Simulation summary

formula & symmetry & case & functional & energy relative to the Cm ordering with 71% unlike pairs [meV/atom] \\
\hline
AgCdInSe3 & Cm & Cm order with 57% unlike pairs & HSE06 & 5.952 \\